chalcopyrite CuGaTe2 in I-42d by r2SCANh -> calculated Eg 1.3 eV [experiment: band gap 1.23 eV (chalcopyrite)]
PdAg2Zn5 in I4/mmm by DFT (r2SCAN) -> E_form -0.2 eV atom⁻¹
W₃TaO₉F₃ in #155 by DFT (r2SCAN) -> reflectance contrast between polarisations at 555 nm 3 points
Ag₂CaLi₂P₂ in #166 by MS-B86bl -> D(E) averaged from about 0.2 eV below to about 0.2 eV above EF 0.098 states/eV per atom